Simulation summary

hexagonal CuTb3SiSe7 in P6_3 / r2SCAN meta-GGA / energy separation between the two highest valence bands: 0.00 eV
CaLa2Ta2N6 in I4/mmm / r2SCAN meta-GGA / energy separation between the two highest valence bands: 0.19 eV